Simulation summary

With PET-OMAD-S (machine-learned potential), we obtain for Li3Ag8 (C2/m) a conventional cell volume (Z = 2) of 351.6 Å³.

With LDA, we obtain for Cd₃Zn₄Se₇ (R3m) a conventional cell volume (hexagonal axes, Z = 3) of 1015 Å³.

Calculations on NaPF4 (R-3m) with PBE yield a conventional cell volume (hexagonal axes) of 221.8 Å³, a number of atoms in the cell of 18 and a volume per atom of 12.32 Å³.

With MACE-MPA-0 (machine-learned potential), we obtain for Hg₂SeTe (P2) a conventional cell volume of 384.4 Å³ and a number of formula units Z of 3.